DFT results

At the r2SCAN+rVV10 level, Tl3Pb2NpS6 in C2/m shows an electron effective mass of 3.80 electron masses.

At the r2SCAN+U level, CaMn2O4 in Pnma shows an electron effective mass of 1.90 electron masses.

According to r2SCAN+rVV10, C15H16AgN3O3S in P-1 has an electron effective mass of 3.70 electron masses.

At the r2SCAN meta-GGA level, CaZnSnF6 in P312 shows an electron effective mass of 0.71 electron masses.

According to r2SCAN+rVV10, CsNaNbCl6 in P-31c has an electron effective mass of 6.20 electron masses.

At the DFT (PBEsol) level, CdBe3S3Se in Amm2 shows an electron effective mass of 0.38 electron masses.

At the r2SCAN+D3(BJ) level, C12H12N2O2 in P-1 (under 3 GPa) shows an electron effective mass of 1.82 electron masses.

At the DFT (PBEsol) level, BaCa3S4 in P4/mmm shows an electron effective mass of 0.42 electron masses.

At the r2SCAN meta-GGA level, Li2ZrTeO6 in R3 shows an electron effective mass of 0.79 electron masses.

According to mBJ, orthorhombic ZnGeN2 (ε_[100] = +0.75%, uniaxial) has an electron effective mass of 0.25 electron masses.

At the DFT (PBEsol) level, Ba2AlNbO6 in Fm-3m (-1% isotropic strain within the (111) plane) (remark: doubtful: the result may have an error that comes from the set-up or the analysis) shows an electron effective mass of 0.94 electron masses.

According to DFT (PBEsol), NaLiPb2S3 in Cm has an electron effective mass of 0.40 electron masses.

At the r2SCAN+rVV10 level, C30H22 in P-1 shows an electron effective mass of 2.50 electron masses.

At the r2SCAN meta-GGA level, BeO in I4/m shows an electron effective mass of 0.63 electron masses.

At the r2SCAN+rVV10 level, K2NaSbSe4 in I-42m shows an electron effective mass of 0.70 electron masses.

According to DFT-LDA, CsRbO in R3m has an electron effective mass of 0.34 electron masses.

According to r2SCAN+rVV10, KTl3Pu2Se6 in C2/m has an electron effective mass of 18.00 electron masses.

At the r2SCAN meta-GGA level, Pb2AlNbO6 in Fm-3m (-1.2% uniaxial strain along [110]) (remark: doubtful) shows an electron effective mass of 0.65 electron masses.

At the HSE06+D3(BJ) level, CCl2F3I in Cmce (+2.4% uniaxial deformation along [001], cell otherwise fixed) (remark: doubtful) shows an electron effective mass of 3.04 electron masses.

At the r2SCAN meta-GGA level, Ag2ZnSiS4 in Pc (under 3 GPa) shows an electron effective mass of 0.23 electron masses.

At the r2SCAN+D3(BJ) level, CaZnAsI in R-3m shows an electron effective mass of 0.15 electron masses.

According to r2SCAN meta-GGA, KIn(SeO3)2 in Pnma has an electron effective mass of 0.83 electron masses.

At the r2SCAN meta-GGA level, AgAlGeS4 in I-4 shows an electron effective mass of 1.60 electron masses.

At the r2SCAN meta-GGA level, NaRaCuF6 in P312 shows an electron effective mass of 49.00 electron masses.

According to r2SCAN meta-GGA, CaB2S3O13 in P21/m has an electron effective mass of 0.64 electron masses.

At the DFT (PBEsol) level, BaMgAg2As2O8 in P-3 shows an electron effective mass of 0.33 electron masses.

At the r2SCAN+rVV10 level, Na3Tm2BiSe6 in C2/m shows an electron effective mass of 0.74 electron masses.

At the r2SCAN+rVV10 level, Li2Sr3Mg2Bi4 in P-3m1 shows an electron effective mass of 0.34 electron masses.

At the r2SCAN+rVV10 level, La2Mn2Se5 in Ima2 shows an electron effective mass of 1.10 electron masses.

According to r2SCAN+rVV10, CsNaNbBr6 in P-31c has an electron effective mass of 3.90 electron masses.

According to r2SCAN meta-GGA, Zr3TiO8 in P-43m ((001) in-plane biaxial strain of +2.4%, no out-of-plane cell relaxation) (remark: doubtful: two programs disagree under PBEsol) has an electron effective mass of 2.23 electron masses.

According to DFT (PBEsol), CaAlF5 in Immm has an electron effective mass of 0.59 electron masses.